Calculated properties

Formula	Space group	Method	Net magnetic moment [μB per atom]
Sr3Al2As4	C2/c	r2SCAN+rVV10	0.0
Mo3Al4B2	P2_1/m	r²SCAN	0.0
Fe6BSi2	P-62m	MGGAC	1.5
Ta2Mn3Ge	P6_3/mmc	r²SCAN	0.0